DFT results

Calculations on tetragonal Pb₄CaSe₅ (I4/m) (temperature: 600, bands: hse06, doping: 19) with Boltzmann transport at a constant relaxation time (r2SCAN's bands fitted to HSE06's, with spin-orbit coupling) yield a Seebeck coefficient at 600 K and an electron concentration of 10¹⁹ cm⁻³ in the constant relaxation time approximation of -333 μV/K, an electron conductivity effective mass at 600 K and a carrier concentration of 10¹⁹ cm⁻³ of 0.24 m₀, a Nv*K* for 10¹⁹ electrons/cm³ at T = 600 K of 4.7, a maximum n-type power factor at 600 K (τ = 10 fs) of 25.4 μW/(cm K²), a maximum n-type power factor along the best axis at 600 K (τ = 10 fs) of 40.2 μW/(cm K²) and an n-type PF_best/PF_worst at 600 K and the optimal doping for the best axis of 2.2.